compound; space group; theory; remark; result
In2AlAsSb2; Cm; PET-OMat-S (machine-learned potential); -; "unit-cell volume 380.7 Å³; number of atoms in the cell 12"
ordered Sr2OI0.5Br1.5; Cm; DFT (PBEsol); -; unit-cell volume (20 atoms) 552.4 Å³
Ba2Sr2Ti2Te3Se5; P1; DFT (PBEsol); -; "unit-cell volume 444.0 Å³; number of formula units Z 1"
CdZn5S6; P3m1; PBEsol+U; -; "unit-cell volume 232.0 Å³; number of formula units Z 1"
NdNiSb; P63/mmc; r2SCAN meta-GGA; -; "unit-cell volume (6 atoms) 136.4 Å³; volume per atom 22.73 Å³"
MnFeSi8; Cmmm; HSE12s; doubtful: the cell isn't fully relaxed; unit-cell volume (20 atoms) 284.4 Å³
YCo2Al5; Immm; r2SCAN meta-GGA; -; "unit-cell volume 257.6 Å³; number of atoms in the cell 16"
NbCo2Ni; Pmm2; DFT (PBE); -; "unit-cell volume 50.14 Å³; number of formula units Z 1"
Hf4PtS6Se4; P3m1; PET-MAD-S 1.6+D3(BJ) (machine-learned potential); -; "unit-cell volume 338.6 Å³; number of formula units Z 1"
LaCuTe2; I-42d; r2SCAN meta-GGA; -; unit-cell volume (Z = 4) 456.8 Å³
Ga2AsTe; P63/mmc; MACE-MPA-0 (machine-learned potential); -; "unit-cell volume (8 atoms) 179.2 Å³; volume per atom 22.40 Å³"
K2ZrWO6; P4/mmm; PET-OMat-S (machine-learned potential); -; "unit-cell volume 137.5 Å³; number of atoms in the cell 10"
ordered Cd0.5Zn0.5S; P-4m2; DFT (PBE); -; unit-cell volume (4 atoms) 91.47 Å³
BaAlSiH; P3m1; r2SCAN meta-GGA; -; "unit-cell volume 84.88 Å³; number of atoms in the cell 4; volume per atom 21.22 Å³"
AlCu; Cmmm; BEEF-vdW; -; unit-cell volume (Z = 6) 186.6 Å³
Ba2ZrMnO6; Fm-3m; PBE+U; -; "unit-cell volume 541.2 Å³; number of formula units Z 4; volume per atom 13.53 Å³"
Ba2Mg4AgAuSi2; Amm2; PET-MAD-S 1.6 (machine-learned potential); -; "unit-cell volume 496.1 Å³; number of atoms in the cell 20"
YAu2O4; I41/a; DFT (PBEsol); -; unit-cell volume (28 atoms) 353.6 Å³
Hf2Ge; I4/mcm; PET-OMat-S (machine-learned potential); -; "unit-cell volume 233.1 Å³; number of formula units Z 4; volume per atom 19.43 Å³"
α-CsPbI3; Pm-3m; PBE+D3; -; "unit-cell volume 252.4 Å³; number of formula units Z 1"
HgGa2S4; Ama2; DFT (PBEsol); -; "unit-cell volume 625.9 Å³; number of atoms in the cell 28; volume per atom 22.35 Å³"
YZrN2; R-3m; rev-vdW-DF2; -; "unit-cell volume (hexagonal axes) 157.3 Å³; number of atoms in the cell 12; volume per atom 13.10 Å³"
PdB3P3; Amm2; DFT (PBE); -; "unit-cell volume 228.9 Å³; number of formula units Z 2"
ordered Ba0.25Ca0.75; Pmmm; r2SCAN meta-GGA; -; "unit-cell volume 193.1 Å³; number of atoms in the cell 4; volume per atom 48.27 Å³"
RbPdF3; R-3m; HSE06 hybrid DFT; -; unit-cell volume (hexagonal axes, 60 atoms) 1057 Å³
SiO2; P-1; r2SCAN meta-GGA; -; "unit-cell volume (Z = 16) 832.3 Å³; volume per atom 17.34 Å³"
Ag2NiO2; R-3m; DFT (PBEsol); -; "unit-cell volume (hexagonal axes) 175.8 Å³; number of atoms in the cell 15"
IrGeSe4; P-1; HSE06+D3(BJ); -; "unit-cell volume 121.6 Å³; number of atoms in the cell 6"
Li5InS4; I222; r2SCAN meta-GGA; -; unit-cell volume (20 atoms) 392.6 Å³
Cs2CeCl6; Fm-3m; DFT (PBE); -; "unit-cell volume (Z = 4) 1326 Å³; volume per atom 36.83 Å³"
HfNbNi4Si4; P4/mmm; r2SCAN meta-GGA; -; unit-cell volume (Z = 1) 130.5 Å³
Ta2NiAl3; R-3m; EAM (force field); doubtful: it relaxed to a cell whose proportions differ from the given one's by over 8%; "unit-cell volume (hexagonal axes, Z = 3) 287.4 Å³; volume per atom 15.97 Å³"